Calculated properties

When Cu2SrGeSe4 [Ama2] is calculated with r2SCAN+rVV10, the calculated least direct gap is 1.05 eV.